Simulation summary

| compound | space group | functional | volume-normalized absorption cross section of a small nanosphere in water (400–700 nm) [μm²/μm³] | volume-normalized absorption cross section of a small nanosphere in water (700–1350 nm) [μm²/μm³] |
|---|---|---|---|---|
| Zr₄TiSiSb₂ | I4/mcm | r2SCAN meta-GGA | 15 | 5.8 |